Computed values

Within r²SCAN+U+rVV10, CsVBr3 [P63/mmc] (at 300 K) is found to have a median speed of heat-carrying phonons along the highest-κ direction of 1.3 km/s and a median phonon scattering time for heat-carrying modes in the direction of best heat conduction of 2.5 ps.
a Nb₂O₈RbTa(100) slab [P2/c] was studied in band alignment in G0W0 (on r²SCAN's bands), where its surface G₀W₀ ionization energy (IE) of the lowest-energy facet equals 4.82 eV and its surface EA (G0W0) equals -0.86 eV.